Computed values

Task: estimate the DFT (r2SCAN) result for full-Heusler Fe<sub>2</sub>TiGe (Fm-3m, No. 225).
Answer: density 8.18 g/cm³ and cohesive energy 4.76 eV/atom

Q: What does vdW-DF-cx give for gold selenide (AuSe) (Fmmm, No. 69)?
A: The density is 9.90 g/cm³ and the states at Fermi level is 0.16 per eV per atom.

Task: estimate the r2SCAN+rVV10 result for Cs<sub>3</sub>SrCa<sub>2</sub>Bi<sub>3</sub> intermetallic (Pmmn, No. 59).
Answer: density 4.79 g/cm³, energy above competing phases 5 meV/atom and cohesive energy 2.73 eV/atom

Task: estimate the DFT (r2SCAN) result for lithium molybdenum selenide (LiMoSe<sub>2</sub>) (F-43m, No. 216).
Answer: density 6.18 g/cm³ and cohesive energy 3.93 eV/atom

Task: estimate the r2SCAN+rVV10 result for KNiO2 (Pmmn).
Answer: density 3.92 g/cm³ and cohesive energy 4.12 eV/atom

Q: What does DFT (r2SCAN) give for Mg2HfSe4 (Cmmm)?
A: The density is 5.51 g/cm³, the energy above competing phases is 26 meV/atom and the cohesive energy is 4.32 eV/atom.

Q: What does DFT (PBE) give for iron tantalum oxide (FeTa<sub>2</sub>O<sub>6</sub>) (Immm, No. 71)?
A: The density is 7.66 g/cm³, the energy above competing phases is 82 meV/atom and the cohesive energy is 6.81 eV/atom.
In experiments on FeTa2O6 (tapiolite, P42/mnm), the density is 8.13 g/cm³ (calculated from cell for ideal composition, X-ray density).

Q: What does DFT (r2SCAN) give for calcium copper nitride (CaCuN) (P4/mmm, No. 123)?
A: The density is 4.26 g/cm³, the energy above competing phases is 89 meV/atom and the cohesive energy is 4.16 eV/atom.

Task: estimate the DFT (PBEsol) result for Al (+0.75% biaxial strain in the (001) plane) (remark: doubtful: the k-mesh, or the interpolation on it, may be too coarse).
Answer: density 2.735 g/cm³, mean distance to the nearest neighbour 2.846 Å, shortest distance from Al to its first shell of neighbours 2.846 Å, longest distance from Al to its first shell of neighbours 2.860 Å and strain normal to the (001) plane -0.222 %
In experiments on unstrained Al (Fm-3m), the density is 2.699 g/cm³ (298 K, hard drawn).

Q: What does DFT (r2SCAN) give for BaMnNiAs2 (P4/nmm)?
A: The density is 6.13 g/cm³, the energy above competing phases is 5 meV/atom, the cohesive energy is 4.00 eV/atom and the states at Fermi level is 0.44 per eV per atom.

Q: What does DFT (PBE) give for Cs2NaLuF6 (Fm-3m)?
A: The density is 5.01 g/cm³, the energy above competing phases is -44 meV/atom and the cohesive energy is 4.67 eV/atom.

Task: estimate the DFT (PBEsol) result for zirconium vanadium silicide (ZrVSi<sub>2</sub>) (Pmc2<sub>1</sub>, No. 26).
Answer: density 5.410 g/cm³, mean distance to the nearest neighbour 2.487 Å, lattice constant a 3.684 Å, lattice constant b 5.043 Å, lattice constant c 6.554 Å and mean distance from the V site to its 7 nearest neighbours 2.639 Å

Q: What does DFT (r2SCAN) give for Ca<sub>5</sub>CdPb<sub>3</sub> intermetallic (P6<sub>3</sub>/mcm, No. 193)?
A: The density is 5.70 g/cm³, the energy above competing phases is 35 meV/atom, the cohesive energy is 2.83 eV/atom and the states at Fermi level is 0.67 per eV per atom.

Task: estimate the DFT (r2SCAN) result for potassium sodium lithium antimonide (K<sub>2</sub>Na<sub>3</sub>LiSb<sub>2</sub>) (P-4m2, No. 115).
Answer: density 3.01 g/cm³, energy above competing phases 27 meV/atom and cohesive energy 2.04 eV/atom

Task: estimate the DFT (r2SCAN) result for K<sub>2</sub>Be(CN<sub>2</sub>)<sub>2</sub> (I-4, No. 82).
Answer: density 1.90 g/cm³ and cohesive energy 5.04 eV/atom

Task: estimate the DFT (r2SCAN) result for MgAlCH (P3m1).
Answer: density 2.35 g/cm³, energy above competing phases 78 meV/atom and cohesive energy 3.95 eV/atom

Q: What does r2SCAN+rVV10 give for rubidium lanthanum zinc telluride (Rb<sub>2</sub>La<sub>2</sub>ZnTe<sub>5</sub>) (Cmcm, No. 63)?
A: The density is 4.93 g/cm³, the energy above competing phases is 22 meV/atom and the cohesive energy is 3.91 eV/atom.

Q: What does r2SCAN+rVV10 give for HgIn2SeS3 (Imm2)?
A: The density is 6.01 g/cm³ and the cohesive energy is 3.19 eV/atom.

Q: What does DFT (r2SCAN) give for cubic perovskite TlMnF<sub>3</sub>?
A: The density is 6.94 g/cm³, the energy above competing phases is -25 meV/atom and the cohesive energy is 4.13 eV/atom.
Experimentally, it has a density of 6.79 g/cm³ (cubic perovskite).

Task: estimate the r2SCAN+rVV10 result for barium copper selenide (BaCu<sub>2</sub>Se<sub>2</sub>) (I4/mcm, No. 140).
Answer: density 5.76 g/cm³, energy above competing phases 127 meV/atom and cohesive energy 4.11 eV/atom

Q: What does optB86b-vdW give for In2Se2S (R3m)?
A: The density is 5.29 g/cm³.

Task: estimate the DFT (r2SCAN) result for NaMn<sub>2</sub>SbTe (I4<sub>1</sub>md, No. 109).
Answer: density 4.57 g/cm³ and cohesive energy 3.00 eV/atom

Q: What does DFT (r2SCAN) give for Mo<sub>5</sub>Re<sub>2</sub>Os intermetallic (Pmm2, No. 25)?
A: The density is 14.12 g/cm³, the energy above competing phases is 43 meV/atom, the cohesive energy is 6.41 eV/atom and the states at Fermi level is 0.86 per eV per atom.

Q: What does DFT (r2SCAN) give for Ni2FeO4 (Fd-3m)?
A: The density is 5.73 g/cm³, the energy above competing phases is -10 meV/atom, the cohesive energy is 4.98 eV/atom and the states at Fermi level is 0.37 per eV per atom.